Computed values

With GGA-PBEsol, we obtain for hexagonal nickel carbodiimide (P-6m2) (8 GPa) a magnetic moment of 0.00 μB per atom. Calculations on tetragonal MnCuZn6 (P4/mmm) ((001) in-plane biaxial strain of -1%) with r2SCAN+rVV10 yield a magnetic moment of 0.43 μB per atom. With r²SCAN, we obtain for tetragonal Na2NiH5 (P4/mmm) a magnetic moment of 0.00 μB per atom. Calculations on wurtzite beryllium telluride with HSE yield a magnetic moment of 0.00 μB per atom.